Task: estimate the r²SCAN result for AlFePd₂ (No. 139).
Answer: magnetic moment 0.00 μB/formula unit

Q: What does r²SCAN give for InCrCu₂O₄ (No. 12) (remark: not the ground state)?
A: The total spin moment is 0.00 μB/formula unit.

Q: What does LDA give for Al₃Cr (No. 139)?
A: The magnetic moment per formula unit is 0.00 μB.

Task: estimate the r²SCAN result for Ru₃Ni₂Hf₃B₂ (No. 10).
Answer: M_tot per f.u. 0.00 μB

Task: estimate the HSE result for zircon-type VScO₄.
Answer: magnetic moment 0.00 μB per formula unit

Q: What does GGA-PBEsol give for Sc₆Tl₂Sb₃Te₆ (No. 162)?
A: The total magnetic moment is 0.00 μB/formula unit.

Task: estimate the r²SCAN result for Al₄Ca (No. 139).
Answer: magnetic moment per formula unit 0.00 μB

Q: What does r²SCAN give for WMnAcNaO₆ (No. 7)?
A: The total spin moment per formula unit is 0.00 μB.

Q: What does GGA-PBE give for BaBOF₃ (No. 9)?
A: The total magnetic moment per formula unit is 0.00 μB.

Task: estimate the HSE result for double perovskite Ba2NiMoO6 (Fm-3m) (remark: other calculations of this phase find no net moment).
Answer: total magnetic moment 2.0 μB per formula unit

Q: What does r2SCAN+D4 give for NbYSe₂Br₅ (No. 22)?
A: The total spin moment is 0.00 μB/formula unit.

Q: What does r²SCAN give for Co₂LaAsN (No. 63)?
A: The net moment per formula unit is 0.00 μB.

Task: estimate the r²SCAN result for Ni2SnS4 (Cmmm).
Answer: magnetic moment 0.00 μB/formula unit

Q: What does r²SCAN give for La2NiRh4Sb3 (P-4m2)?
A: The net moment is 0.81 μB/formula unit.

Q: What does r2SCAN+rVV10 give for AuBaGe₃ (No. 107)?
A: The magnetic moment is 0.00 μB per formula unit.

Q: What does GGA-PBEsol give for Pd₄Ag₃O₁₂ (No. 71)?
A: The net magnetic moment is 0.00 μB/formula unit.

Q: What does r²SCAN give for SnV₂TaS₈ (No. 10) (remark: another spin order may be lower)?
A: The total spin moment is 2.99 μB/formula unit.

Q: What does r2SCAN+rVV10 give for TiZr₂S₃Cl₃ (No. 11) (remark: the magnetic order is undecided)?
A: The net moment is 0.00 μB/formula unit.

Task: estimate the r2SCAN+rVV10 result for SnCrCs₂Cl₆ (No. 139) (remark: the magnetic order is undecided).
Answer: magnetic moment 4.0 μB per formula unit

Task: estimate the r²SCAN result for Al₂HgBa₃O₅Te (No. 198).
Answer: M_tot per f.u. 0.00 μB

Task: estimate the LDA (VWN) result for CsCl-type CoSi (Pm-3m).
Answer: total magnetic moment per formula unit 0.34 μB

Task: estimate the GGA-PBEsol result for AlNi₃Mn₂S₈ (No. 166) (remark: another spin order may be lower).
Answer: magnetic moment 5.07 μB/formula unit

Q: What does r²SCAN give for Ru₂Mg₂O₈ClF (No. 8) (remark: another spin order may be lower)?
A: The net moment per formula unit is 2.00 μB.

Q: What does PBEsol+SOC give for Ir₃Cr (No. 221)?
A: The magnetic moment per formula unit is 1.15 μB.